DFT results

* Hf5O2N5 (space group C2/m, no. 12): r²SCAN daylight through a 10 nm film 74 %, width of hyperbolic range 0.95 eV, mean interband ε2 from 800 to 2500 nm 2.1
* Sr3Pd2Zn2P4 (space group P-3m1): r²SCAN daylight through a 10 nm film 54 %, width of hyperbolic range 0.47 eV, mean interband ε2 from 800 to 2500 nm 4.8
* Sr3Cu4Al2 (space group C2/m): r²SCAN daylight through a 10 nm film 41 %, width of hyperbolic range 0.00 eV, mean interband ε2 from 800 to 2500 nm 37
* Sr6CuAg2 (space group C2/m, no. 12): r²SCAN daylight through a 10 nm film 59 %, width of hyperbolic range 0.00 eV, mean interband ε2 from 800 to 2500 nm 34
* Y2IrZnC (space group P4/mmm): r²SCAN daylight through a 10 nm film 30 %, width of hyperbolic range 0.00 eV, mean interband ε2 from 800 to 2500 nm 21
* Na2AgPbF6 (space group R3, no. 146): r²SCAN daylight through a 10 nm film 99 %, width of hyperbolic range 0.00 eV, mean interband ε2 from 800 to 2500 nm 3.0